Calculated properties

Crystal  Symmetry  Theory  Remark  Result
In$_3$Y$_4$BN$_8$  P3m1, No. 156  DFT-PBEsol  -  unit cell volume (16 atoms) 250.7 Å³
BaMgMnGe$_2$  I$\bar{4}$m2, No. 119  DFT (r2SCAN)  -  unit cell volume 233.8 Å³; number of atoms in the cell 10
Cs$_2$LiAlH$_6$  Fm$\bar{3}$m, No. 225  LAK  -  unit cell volume (40 atoms) 621.7 Å³
Ta5Ru3  Cmmm  DFT (r2SCAN)  -  unit cell volume 258.3 Å³; number of formula units Z 2
rock-salt LaN  Fm-3m  DFT (r2SCAN)  -  unit cell volume (Z = 4) 149.3 Å³; volume per atom 18.66 Å³
YMn2PbSi  I4mm  DFT-PBEsol  not the ground state  unit cell volume 179.7 Å³; number of atoms in the cell 10
SrAl$_2$S$_4$  P2$_1$, No. 4  DFT (r2SCAN)  -  unit cell volume (Z = 2) 347.2 Å³
Zn$_2$GeSiSb$_4$  I$\bar{4}$2m, No. 121  DFT-PBEsol  -  unit cell volume (16 atoms) 441.1 Å³
Pt$_3$Cu$_3$Al$_2$  R$\bar{3}$m, No. 166  DFT-PBEsol  -  unit cell volume (hexagonal axes) 320.6 Å³; number of formula units Z 3; volume per atom 13.36 Å³
Dy2Fe2AlGe4  Cmce  DFT-PBE  -  unit cell volume 625.3 Å³; number of formula units Z 4; volume per atom 17.37 Å³
CdZn3S3Te  P3m1  DFT (r2SCAN)  -  unit cell volume (8 atoms) 185.5 Å³
Sb2Se2Te  Cm  HSE06+D3  -  unit cell volume (Z = 2) 286.3 Å³
rock-salt CaSe  -  BEEF-vdW  -  unit cell volume (Z = 4) 216.8 Å³
TiTaNi2Al4  Pmm2  HSE03+SOC  -  unit cell volume (Z = 1) 114.8 Å³
TaSb$_2$  P4/nmm, No. 129  DFT (r2SCAN)  -  unit cell volume (6 atoms) 137.0 Å³; volume per atom 22.83 Å³
K$_2$ZrTaO$_6$  Fm$\bar{3}$m, No. 225  DFT (LDA)  -  unit cell volume 531.0 Å³; number of atoms in the cell 40; volume per atom 13.28 Å³
Mg$_3$PtAu$_2$  P4/mmm, No. 123  DFT (r2SCAN)  -  unit cell volume 100.8 Å³; number of atoms in the cell 6; volume per atom 16.80 Å³
LiYAuP$_2$  Pmmm, No. 47  DFT-PBEsol  -  unit cell volume (Z = 1) 83.57 Å³; volume per atom 16.71 Å³
HAsO$_2$  Pna2$_1$, No. 33  hybrid DFT (HSE06)  -  unit cell volume (16 atoms) 279.2 Å³
Pb$_3$MgSnS$_5$  I4mm, No. 107  PET-MAD-S 1.6 (machine-learned potential)  -  unit cell volume (Z = 2) 503.8 Å³
Ti$_3$W$_2$Rh  P4/mmm, No. 123  PET-OMat-S (machine-learned potential)  -  unit cell volume (6 atoms) 93.98 Å³; volume per atom 15.66 Å³
Rb$_2$MgGeS$_4$  I$\bar{4}$2m, No. 121  PET-MAD-S 1.6 (machine-learned potential)  -  unit cell volume 417.0 Å³; number of atoms in the cell 16; volume per atom 26.06 Å³
In4Al2NSbAs4  Pm  r2SCAN+SOC  -  unit cell volume 300.1 Å³; number of atoms in the cell 12; volume per atom 25.01 Å³
ordered FeSn$_{0.5}$Ge$_{0.5}$  P3m1, No. 156  DFT (r2SCAN)  -  unit cell volume 1374 Å³; number of atoms in the cell 72
Fe3Al2Si4  Cmcm  revTPSS  -  unit cell volume (36 atoms) 435.6 Å³; volume per atom 12.10 Å³
Mn$_2$FeOF$_5$  Pmn2$_1$, No. 31  r2SCAN+U  -  unit cell volume 221.9 Å³; number of formula units Z 2; volume per atom 12.33 Å³
MgZnTi2O6  R3  DFT-PBEsol  -  unit cell volume (hexagonal axes) 305.6 Å³; number of formula units Z 3
In$_3$Ga$_2$AsSb$_4$  R3m, No. 160  r2SCAN+SOC  -  unit cell volume (hexagonal axes, 30 atoms) 938.9 Å³; volume per atom 31.30 Å³
LaAlPbGe  P3m1, No. 156  HSEsol  -  unit cell volume 207.0 Å³; number of formula units Z 2
RuGaGe  F-43m  SCAN  -  unit cell volume 196.2 Å³; number of atoms in the cell 12
LaScTa2Se8  Cm  DFT-PBEsol  -  unit cell volume (24 atoms) 645.5 Å³
Hf2VNbN4  P-6m2  PET-MAD-S 1.6 (machine-learned potential)  -  unit cell volume 84.35 Å³; number of formula units Z 1; volume per atom 10.54 Å³